| Formula | Symmetry | Method | Spin polarization of the density of states at the Fermi level [%] |
|---|---|---|---|
| Nb$_2$WSe$_2$S$_4$ | Cm | r²SCAN+rVV10 | -21 |
| Pa$_2$AsON | P3m1 | r2SCAN | 68 |